First-principles data

compound & symmetry & case & method & remark & result \\
\hline
La2YAu2Zn2Si4 & #71 & - & r2SCAN & - & intraband plasma frequency 3.58 eV; r.m.s. Fermi speed 5.26 ×10⁵ m/s; electrical resistivity times electron MFP 21.0 ×10⁻¹⁶ Ω m²; minimum unscreened plasma frequency 3.05 eV; ħω_p (max) 3.86 eV; product of resistivity and electron mean free path along the most favourable axis 18.3 ×10⁻¹⁶ Ω m² \\
InGa2Sc3N6 & Amm2 & - & HSE06 & - & calculated Eg^dir 1.429 eV \\
Cu2MgGeTe4 & I-42m & neutral Cu vacancy, Cu-rich & r2SCAN+rVV10 & - & defect formation energy 0.20 eV \\
Gd2Ir2O7 & #227 & - & r2SCAN & - & net magnetization 1.45 Bohr magnetons per atom \\
Os4ZnAl6Si & #5 & (111) surface plane & r2SCAN & may be polar & γ_surf 2.19 J m-2 \\
CrNi6Zn & #123 & - & r2SCAN & - & Cr 3d orbital occupancy per atom 5.1; normalized first moment of the occupied Cr 3d projected density of states about EF -2.63 eV; Ni 3d orbital occupancy per atom 8.9; normalized first moment of the occupied Ni 3d projected density of states about EF -2.10 eV; Zn 3d orbital occupancy per atom 10; normalized first moment of the occupied Zn 3d projected density of states about EF -7.38 eV \\
KGdSe4 & #125 & - & r2SCAN+rVV10 & - & ab-plane effective electron mass 0.38 m_e; electron m* (∥ c) 4.8 m_e \\
Ca3(BO3)2 & #167 & interstitial H atom (H_i) & DD-RSH-CAM & - & transition level (-1/+1) above Ev 5.30 eV; transition level (-1/+1) below Ec 3.50 eV \\